Calculated properties

We ran optB88-vdW on ScPdIn5 [#123] and found that its volume of the unit cell (7 atoms) is 163.1 Å³.
We ran PET-OMat-S (machine-learned potential) on W3MoB8 [#156] and found that its unit cell volume is 110.7 Å³, its number of formula units Z is 1 and its volume per atom is 9.224 Å³.